HSE06 + spin-orbit coupling run on inverse perovskite Ba₃SiO, electron transport finished: maximum PF/τ at 300 K = 4.6 ×10¹⁰ W/(m K² s), maximum PF/τ at 600 K = 15 ×10¹⁰ W/(m K² s), maximum PF/τ at 900 K = 27 ×10¹⁰ W/(m K² s)
r2SCAN + spin-orbit coupling run on monoclinic Sr₃MoO₆ (space group P2₁/c, monoclinic), electron transport finished: maximum PF/τ at 300 K = 12 ×10¹⁰ W/(m K² s), maximum PF/τ at 600 K = 27 ×10¹⁰ W/(m K² s), maximum PF/τ at 900 K = 32 ×10¹⁰ W/(m K² s)